Simulation summary

According to r2SCAN+rVV10, TaRh2Te6 (space group C2/m) has a free-carrier plasma frequency of 2.98 eV, a square root of the mean-square Fermi velocity of 4.61 ×10⁵ m/s, a product of resistivity and mean free path of 27.0 ×10⁻¹⁶ Ω m², an ωp,min of 2.36 eV, a max. plasma freq. of 3.82 eV and a ρ0λ along the best axis of 17.3 ×10⁻¹⁶ Ω m². According to r2SCAN meta-GGA, SrNiSi2 (space group R-3m) has a free-carrier plasma frequency of 4.48 eV, a square root of the mean-square Fermi velocity of 7.09 ×10⁵ m/s, a product of resistivity and mean free path of 17.9 ×10⁻¹⁶ Ω m², an ωp,min of 3.32 eV, a max. plasma freq. of 4.96 eV and a ρ0λ along the best axis of 15.0 ×10⁻¹⁶ Ω m².